Simulation summary

ordered Sn0.25Ge0.75S (Pmmm) was studied in DFT-r2SCAN, where its volume of the conventional unit cell equals 166.8 Å³ and its number of atoms in the cell equals 8.
Fe2As (P4/nmm) was studied in HSE06+D3, where its cell volume (Z = 2) equals 81.96 Å³.
Within DFT-PBEsol, InGaAlSbP4 (Pm) is found to have a conventional cell volume (8 atoms) of 182.0 Å³.
TiNbMo4Ru2 (R-3m) was studied in DFT-r2SCAN, where its unit-cell volume (hexagonal axes) equals 368.2 Å³ and its number of atoms in the cell equals 24.
Within DFT-PBEsol, Ag2ZnGeSe4 (C2) is found to have a cell volume V of 387.3 Å³ and a number of atoms in the cell of 16.
Mg5SeS3Te (Cm) was studied in DFT-HSE06, where its cell volume V equals 395.4 Å³ and its number of formula units Z equals 2.
Sr2SnTe5 (Cm) was studied in DFT-PBEsol, where its conventional cell volume equals 552.5 Å³ and its number of atoms in the cell equals 16.
SnTe5 (P2/m) was studied in optB86b-vdW, where its unit cell volume (Z = 1) equals 193.5 Å³.